Computed values

Formula  Space group  Functional  Result
Au6CdLi  P4/mmm  DFT (PBEsol)  unit cell volume 133.3 Å³; number of formula units Z 1
PdSe  P42/mbc  optB88-vdW  unit cell volume 987.8 Å³; number of formula units Z 24; volume per atom 20.58 Å³
F9Fe2Mn  P4/mmm  DFT (PBE)  unit cell volume (12 atoms) 176.6 Å³
Mn3Al2Si4  C2  r2SCAN meta-GGA  unit cell volume 214.7 Å³; number of atoms in the cell 18